| Formula | Space group | Method | Result |
|---|---|---|---|
| tetragonal MgHgSn2As4 | I-4 | r2SCAN+rVV10 | convex hull distance ΔE_hull 13 meV atom⁻¹; cohesive energy 2.93 eV per atom; theoretical density 5.71 g/cm³; SOC-corrected formation energy -0.222 eV per atom |
| FrHgSbTe3 | P21/m | r2SCAN+rVV10 | convex hull distance ΔE_hull 0.0 meV atom⁻¹; theoretical density 6.65 g/cm³; SOC-corrected formation energy -0.481 eV per atom |